Crystal & Space group & observed & Theory & Remark & Formation energy [eV per atom] \\
\hline
Ba$_{2}$SrWO$_{6}$ (barium strontium tungsten oxide) & C2/m, no. 12 & - & r2SCAN meta-GGA & - & -3.02 \\
NbRuRhPt intermetallic & Pmmm, no. 47 & - & r2SCAN meta-GGA & - & -0.55 \\
MgMoO$_{4}$ (magnesium molybdenum oxide) & P2$_{1}$/c, no. 14 & MgMoO4 (C2/m): formation enthalpy = -329.9 kcal/mol (298 K) & HSE06 hybrid DFT & - & -2.31 \\
SmCr$_{2}$B$_{6}$ (samarium chromium boride) & Immm, no. 71 & - & r2SCAN meta-GGA & - & -0.54 \\
SiTe & Pnma, no. 62 & - & HSE06+D3 & - & 0.17 \\
Sc$_{4}$Pd$_{2}$AuGa intermetallic & R$\bar{3}$m, no. 166 & - & HSE06 hybrid DFT & doubtful: it includes the strain energy of another functional's geometry & -0.91 \\
NiBeP (nickel beryllium phosphide) & Pnma, no. 62 & - & r2SCAN meta-GGA & - & -0.16 \\
Co$_{5}$RuTe$_{12}$ (cobalt ruthenium telluride) & C2/m, no. 12 & - & r2SCAN+rVV10 & - & -0.14 \\
C$_{36}$H$_{34}$O$_{4}$ & P$\bar{1}$, no. 2 & - & r2SCAN+rVV10 & - & -0.12 \\
WCoNi$_{2}$ intermetallic & I4/mmm, no. 139 & - & r2SCAN meta-GGA & - & 0.04 \\
InCu$_{2}$Sb (indium copper antimonide) & R$\bar{3}$m, no. 166 & - & GGA-PBEsol & - & 0.19 \\
Mo$_{2}$CuGa$_{5}$ intermetallic & Cmmm, no. 65 & - & r2SCAN meta-GGA & - & -0.12 \\
NaPd4Tl6 & I-42m & - & r2SCAN meta-GGA & - & -0.20 \\
SrNi$_{2}$Fe$_{2}$O$_{7}$ (strontium nickel iron oxide) & I4/mmm, no. 139 & - & r2SCAN+U & - & -1.62 \\
NaAu$_{2}$PO$_{4}$ & I$\bar{4}$2m, no. 121 & - & BLYP & doubtful: it includes the strain energy of another functional's geometry & -1.12 \\
Ca$_{2}$ZnPtO$_{6}$ (calcium zinc platinum oxide) & P2$_{1}$/c, no. 14 & - & r2SCAN meta-GGA & - & -1.82 \\